| Formula | Symmetry | Theory | Result |
|---|---|---|---|
| AuAsO2 | C2/m, no. 12 | SevenNet-l3i5 (machine-learned potential) | unit cell volume (Z = 4) 246.5 Å³ |
| In3GaTe4 | I422, no. 97 | PET-MAD-S 1.6 (machine-learned potential) | cell volume 514.8 Å³; number of formula units Z 2 |
| ordered AlAs0.75P0.25 | P-43m, no. 215 | r²SCAN | unit cell volume (8 atoms) 177.9 Å³ |
| Ga3AlP3As | Cm, no. 8 | GFN1-xTB (tight binding) | cell volume 358.7 Å³; number of atoms in the cell 16 |
| Ti6Si2As | P-62m, no. 189 | r²SCAN | unit cell volume 141.7 Å³; number of formula units Z 1; volume per atom 15.74 Å³ |
| TiGeO4 | I-4m2, no. 119 | PET-OMAD-S (machine-learned potential) | volume of the conventional unit cell 132.5 Å³; number of formula units Z 2; volume per atom 11.04 Å³ |
| SiGe | P3m1, no. 156 | PET-OMat-S (machine-learned potential) | volume of the conventional unit cell 175.8 Å³; number of formula units Z 4 |
| MgZnGeO4 | Imma, no. 74 | PBEsol | conventional cell volume 289.8 Å³; number of formula units Z 4; volume per atom 10.35 Å³ |
| Sc2InAlN4 | Pmmm | PBEsol | unit-cell volume 86.82 Å³; number of atoms in the cell 8 |
| Ca3BN3 | P4/mmm | PBEsol | cell volume V (7 atoms) 99.91 Å³ |
| Sr2GeO4 | Ama2, no. 40 | vdW-DF3-opt2 | volume of the unit cell 433.1 Å³; number of formula units Z 4 |
| In2PAs | P3m1 | PBE | unit cell volume 113.0 Å³; number of formula units Z 1 |
| In2BiSe | Imma, no. 74 | r²SCAN | volume of the conventional unit cell (32 atoms) 894.5 Å³ |
| CdZn2Ge3As2P4 | Fdd2, no. 43 | r²SCAN | volume of the conventional unit cell 2069 Å³; number of atoms in the cell 96 |
| ZrNbVGe6 | P2, no. 3 | r²SCAN | conventional cell volume 146.2 Å³; number of formula units Z 1 |
| Sr2Cd2P3 | C2/m, no. 12 | PET-OMAD-S (machine-learned potential) | cell volume V 660.5 Å³; number of atoms in the cell 28 |